With HSE06, we obtain for MnFe2Pd3 [P4/mmm] (same cell size and shape as MnFe2Co3) a computed energy band gap of 0.00 eV.